Calculated properties

Task: estimate the PET-OMat-S (machine-learned potential) result for Co<sub>3</sub>PtSi<sub>4</sub> in #146.
Answer: unit cell volume (hexagonal axes) 283.4 Å³ and number of atoms in the cell 24

Task: estimate the DFT-PBEsol result for Li<sub>10</sub>SnP<sub>2</sub>S<sub>12</sub> in #105.
Answer: unit cell volume (50 atoms) 960.4 Å³

Task: estimate the DFT-HSE06 result for BaIrAsO<sub>6</sub> in #149.
Answer: unit cell volume (9 atoms) 129.0 Å³

Q: What does DFT-PBE give for Fe4Nb4Si7 in I4/mmm?
A: The unit cell volume (Z = 4) is 796.2 Å³.

Task: estimate the DFT-r2SCAN result for Fe<sub>4</sub>Co<sub>3</sub>PdB<sub>4</sub> in #38.
Answer: unit cell volume 225.0 Å³, number of formula units Z 2 and volume per atom 9.376 Å³

Task: estimate the PET-OMat-S+D3(BJ) (machine-learned potential) result for BiSbSe<sub>3</sub> in #160.
Answer: unit cell volume (hexagonal axes) 410.5 Å³ and number of formula units Z 3

Task: estimate the r2SCAN+D3(BJ) result for Nb3VO10 in Pm.
Answer: unit cell volume (Z = 1) 171.4 Å³

Q: What does MACE-MPA-0 (machine-learned potential) give for MnRh<sub>2</sub>Cd<sub>4</sub> in #123?
A: The unit cell volume (7 atoms) is 134.1 Å³.

Q: What does DFT-r2SCAN give for BaRhSnGe<sub>2</sub> in #107?
A: The unit cell volume is 230.2 Å³, the number of formula units Z is 2 and the volume per atom is 23.02 Å³.

Task: estimate the MACE-MPA-0 (machine-learned potential) result for HfFe<sub>6</sub>Sn<sub>6</sub> in #191 (remark: not the ground state).
Answer: unit cell volume (Z = 1) 219.9 Å³

Task: estimate the DFT-r2SCAN result for FeBi2 in I4/mcm.
Answer: unit cell volume 285.1 Å³ and number of formula units Z 4

Q: What does DFT (LDA) give for B6N5Sb in P-62m?
A: The unit cell volume (12 atoms) is 124.7 Å³.

Q: What does DFT-PBEsol give for Pd2Au2In3Sn in Pmm2?
A: The unit cell volume is 154.6 Å³ and the number of atoms in the cell is 8.

Q: What does DFT-HSE06 give for Zn<sub>2</sub>Sb<sub>3</sub>Br in #15?
A: The unit cell volume (Z = 4) is 707.8 Å³.

Q: What does MACE-MPA-0 (machine-learned potential) give for La2W4PbSiGe2C2 in I4mm?
A: The unit cell volume is 431.2 Å³, the number of formula units Z is 2 and the volume per atom is 17.97 Å³.

Q: What does MACE-MPA-0 (machine-learned potential) give for Li<sub>3</sub>As<sub>2</sub>SbO<sub>6</sub> in #12?
A: The unit cell volume is 293.2 Å³ and the number of atoms in the cell is 24.

Q: What does DFT-r2SCAN give for Sr<sub>3</sub>Pt<sub>8</sub>Bi in #160?
A: The unit cell volume (hexagonal axes) is 713.2 Å³, the number of formula units Z is 3 and the volume per atom is 19.81 Å³.

Task: estimate the mBEEF result for In<sub>3</sub>Al<sub>2</sub>As<sub>3</sub>Sb<sub>2</sub> in #44.
Answer: unit cell volume 572.5 Å³, number of formula units Z 2 and volume per atom 28.63 Å³

Task: estimate the DFT-PBEsol result for Ba3GaO in Pm-3m.
Answer: unit cell volume (5 atoms) 152.9 Å³

Task: estimate the PET-MAD-S 1.6+D3(BJ) (machine-learned potential) result for CdHg<sub>2</sub>Te<sub>3</sub> in #36.
Answer: unit cell volume (24 atoms) 834.8 Å³ and volume per atom 34.78 Å³

Task: estimate the DFT-r2SCAN result for Ba<sub>2</sub>MnPt<sub>4</sub>Ga<sub>3</sub> in #115.
Answer: unit cell volume 211.3 Å³, number of formula units Z 1 and volume per atom 21.13 Å³

Q: What does rVV10 give for MgS2C2O6F6 in R-3?
A: The unit cell volume (hexagonal axes, 51 atoms) is 668.9 Å³ and the volume per atom is 13.12 Å³.

Task: estimate the DFT-PBEsol result for Ca2Ti2MnO8 in C2/m.
Answer: unit cell volume (Z = 2) 306.9 Å³ and volume per atom 11.80 Å³

Q: What does DFT-PBE give for In2TeS in R-3m?
A: The unit cell volume (hexagonal axes) is 322.0 Å³ and the number of formula units Z is 3.